DFT results

[PBEsol+DMFT] IrRhZnSn [F-43m], (110) surface, 4.4 Å film: electronic heat capacity coefficient γ = 6.416 mJ/(mol K²)
[r²SCAN] rhombohedral KPtF6 (potassium hexafluoroplatinate(V)) [R-3m]: energy above hull = 0.0 meV/atom, cohesive energy = 3.40 eV/atom, states at Fermi level = 0.62 per eV per atom, unenhanced Sommerfeld coefficient = 11.76 mJ/(mol K²), density = 4.88 g/cm³, formation energy with spin-orbit coupling = -1.972 eV/atom
[r²SCAN] tetragonal Ca-Y-In compound Ca2YIn [P4mm]: energy above hull = 105 meV/atom, cohesive energy = 2.95 eV/atom, states at Fermi level = 0.74 per eV per atom, unenhanced Sommerfeld coefficient = 7.00 mJ/(mol K²), density = 3.47 g/cm³
[PBEsol+DMFT] monoclinic Cu3AgBr4Cl4 [C2/m]: electronic heat capacity coefficient γ = 19.64 mJ/(mol K²)
[r2SCAN+rVV10] glassy Si18.8B12.8Zr3.9O64.5 (remark: a learned potential made the glass; the cells have voids): vibrational entropy at 300 K = 1.74 k_B per atom, zero-point energy = 109 meV/atom
[r²SCAN] trigonal bismuth nickel selenide BiNi2Se3 [P-3m1]: energy above hull = 57 meV/atom, cohesive energy = 3.50 eV/atom, states at Fermi level = 0.44 per eV per atom, unenhanced Sommerfeld coefficient = 6.24 mJ/(mol K²), density = 7.76 g/cm³, formation energy with spin-orbit coupling = -0.296 eV/atom
[GGA-PBEsol] tetragonal Ca2MgNSb [P4/mmm]: entropy at 298.15 K = 143.30 J/(mol K)
[r²SCAN] orthorhombic barium lutetium oxide BaLu2O4 [Pnma]: vibrational entropy (50 K) = 15.4 J/(mol K), vibrational entropy (100 K) = 51.8 J/(mol K), vibrational entropy (200 K) = 121.1 J/(mol K), vibrational entropy (298 K) = 175.7 J/(mol K), vibrational entropy (600 K) = 287.0 J/(mol K), vibrational entropy (1000 K) = 373.8 J/(mol K)
[r2SCAN+U+rVV10] triclinic V2Te2O7F2 [P-1]: isochoric heat capacity (50 K) = 42 J/(mol K), isochoric heat capacity (100 K) = 109 J/(mol K), isochoric heat capacity (200 K) = 199 J/(mol K), isochoric heat capacity (298 K) = 246 J/(mol K), isochoric heat capacity (600 K) = 298 J/(mol K), isochoric heat capacity (1000 K) = 313 J/(mol K)
[r²SCAN] orthorhombic Sr-Pt-Zn compound Sr4PtZn3 [Pmm2]: energy above hull = 1 meV/atom, cohesive energy = 2.58 eV/atom, states at Fermi level = 0.67 per eV per atom, unenhanced Sommerfeld coefficient = 12.64 mJ/(mol K²), density = 5.15 g/cm³, formation energy with spin-orbit coupling = -0.406 eV/atom
[PBEsol+DMFT] trigonal molybdenum zirconium selenide Mo3ZrSe8 [P-3m1], using the Hf3ZrSe8 cell parameters: electronic heat capacity coefficient γ = 28.61 mJ/(mol K²)
[PET-OMAD-S (machine-learned potential)] tetragonal scandium indium nitride Sc3In2N5 [I4/mmm]: lowest optical phonon at the zone centre (negative if imaginary) = 94.80 cm⁻¹, mean linear thermal expansion coefficient at 300 K = 10.28 10⁻⁶/K, mean Grüneisen parameter at 300 K = 2.025, heat capacity at constant pressure at 300 K = 204.9 J/(mol K), entropy at 298.15 K = 202.7 J/(mol K)